Computed values

Q: What does PET-OMat-S (machine-learned potential) give for monoclinic ZrTiO₄ (zirconium titanate) (P2₁/m, no. 11)?
A: The cell volume is 229.7 Å³ and the number of atoms in the cell is 12.

Q: What does LDA give for sulvanite-type copper vanadium telluride?
A: The cell volume is 186.9 Å³ and the number of atoms in the cell is 8.